## MoO(PO4) in Cc, #9
r2SCAN+U results
magnetic moment: 0.00 Bohr magnetons per atom

## η-Ti3N2 in R-3m
r2SCAN results
magnetic moment: 0.00 Bohr magnetons per atom

## Ba3FeUSe6 in R-3c, #167
r2SCAN+rVV10 results
magnetic moment: 0.00 Bohr magnetons per atom

## Sr8Al11MoO24Se2 in P1, #1
r2SCAN results
remark: the magnetic order is undecided
magnetic moment: 0.07 Bohr magnetons per atom

## K2ReBr4F2 in C2/m, #12
r2SCAN+rVV10 results
magnetic moment: 0.00 Bohr magnetons per atom

## Tl3Bi2CrTe6 in C2/m, #12
r2SCAN+rVV10 results
magnetic moment: 0.25 Bohr magnetons per atom

## RbCuInBr6 in P1, #1
r2SCAN+U+rVV10 results
magnetic moment: 0.00 Bohr magnetons per atom

## DyNiIn2 in Cmcm
LDA (VWN) results
magnetic moment: 1.20 Bohr magnetons per atom

## MgNiCrO(PO4)2 in Pnma, #62
r2SCAN+U results
magnetic moment: 0.00 Bohr magnetons per atom

## MgVO3 in Cmcm, #63
r2SCAN+U results
magnetic moment: 0.00 Bohr magnetons per atom

## Hf3TiIn4 in Pmna
r2SCAN results
magnetic moment: 0.00 Bohr magnetons per atom

## U2As in P21/m, #11
r2SCAN results
magnetic moment: 0.88 Bohr magnetons per atom

## ZnAs2 in I4122, #98
r2SCAN+rVV10 results
magnetic moment: 0.00 Bohr magnetons per atom

## Ba5Ag3 in I4/mcm, #140
r2SCAN results
magnetic moment: 0.04 Bohr magnetons per atom

## ZrMnAu2 in Fm-3m, #225
r2SCAN results
magnetic moment: 0.00 Bohr magnetons per atom

## Mo2TeSe3 in P3m1
r2SCAN+rVV10 results
magnetic moment: 0.00 Bohr magnetons per atom